AlTiPt6 (P4/mmm)
functional: DFT-PBEsol
calculated band gap: 0.00 eV